K3NbO8 (I-42m) by r2SCAN -> volume of the conventional unit cell (24 atoms) 360.1 Å³
HgPdF4 (P4/mbm) by r2SCAN -> unit cell volume 165.5 Å³, number of formula units Z 2